With r2SCAN+rVV10, we obtain for (N2H6)(C2O2N8) (P-1) a C24 of 4.3 GPa, a C25 of -1.1 GPa, a C26 of -8.1 GPa, a C34 of -3.0 GPa, a C35 of 9.9 GPa and a C36 of -6.1 GPa.

With DFT (r2SCAN), we obtain for BiScO4 (P2/c) a C44 of 59.9 GPa, a C55 of 84.0 GPa, a C66 of 99.4 GPa, a C15 of 7.8 GPa, a C25 of -7.1 GPa and a C35 of 16.9 GPa.

Calculations on Cr3Mo5 (Cmmm) with DFT (r2SCAN) yield a C11 of 436 GPa, a C12 of 123 GPa, a C13 of 120 GPa, a C22 of 375 GPa, a C23 of 179 GPa and a C33 of 369 GPa.

Calculations on Ca2B8O13(OH)2 (P-1) with DFT (r2SCAN) yield a C11 of 190 GPa, a C12 of 35.6 GPa, a C13 of 51.6 GPa, a C22 of 108 GPa, a C23 of 34.3 GPa and a C33 of 89.4 GPa.

With DFT (r2SCAN), we obtain for RuLa2LiO6 (P2_1/c) a C44 of 76.5 GPa, a C55 of 69.9 GPa, a C66 of 60.2 GPa, a C15 of 4.8 GPa, a C25 of -2.6 GPa and a C35 of -1.9 GPa.

Calculations on Y2RhSbO7 (Imma) with DFT (r2SCAN) yield a C11 of 328 GPa, a C12 of 118 GPa, a C13 of 113 GPa, a C22 of 364 GPa, a C23 of 140 GPa and a C33 of 331 GPa.

Calculations on VScO4 (P2/c) with DFT (r2SCAN) yield a C11 of 365 GPa, a C12 of 83.6 GPa, a C13 of 146 GPa, a C22 of 179 GPa, a C23 of 105 GPa and a C33 of 361 GPa.

With DFT (r2SCAN), we obtain for Cd2Pr (P6/mmm) a C11 of 117 GPa, a C12 of 37.7 GPa, a C13 of 38.1 GPa, a C33 of 45.5 GPa and a C44 of 20.1 GPa.

With r2SCAN+rVV10, we obtain for Pt5PdSe12 (C2/m) a C11 of 152 GPa, a C12 of 54.3 GPa, a C13 of 23.6 GPa, a C22 of 152 GPa, a C23 of 23.7 GPa and a C33 of 33.6 GPa.

With r2SCAN+rVV10, we obtain for Sn2P2S6 (R-3) (remark: elastically unstable) a C15 of 2.0 GPa.

Calculations on Hf3O3N2 (Cm) with DFT (r2SCAN) yield a C44 of 117 GPa, a C55 of 90.7 GPa, a C66 of 38.5 GPa, a C15 of 6.3 GPa, a C25 of 2.4 GPa and a C35 of 0.4 GPa.

With DFT (r2SCAN), we obtain for CaLaPd2Ge4 (Amm2) a C11 of 124 GPa, a C12 of 55.4 GPa, a C13 of 90.4 GPa, a C22 of 112 GPa, a C23 of 65.7 GPa and a C33 of 138 GPa.

Calculations on Zn9Pd2Ca (I4_1/amd) with DFT (r2SCAN) yield a C11 of 118 GPa, a C12 of 102 GPa, a C13 of 60.4 GPa, a C33 of 175 GPa, a C44 of 23.1 GPa and a C66 of 15.4 GPa.

With r2SCAN+rVV10, we obtain for Ga3AsSe3 (Cm) a C11 of 98.0 GPa, a C12 of 13.1 GPa, a C13 of 21.9 GPa, a C22 of 110 GPa, a C23 of 28.5 GPa and a C33 of 88.1 GPa.

Calculations on AlZnHfSc (P4mm) with DFT (r2SCAN) yield a C11 of 129 GPa, a C12 of 84.0 GPa, a C13 of 93.2 GPa, a C33 of 110 GPa, a C44 of 93.8 GPa and a C66 of 86.8 GPa.

Calculations on Mo5W6V (Immm) with DFT (r2SCAN) yield a C44 of 124 GPa, a C55 of 169 GPa and a C66 of 124 GPa.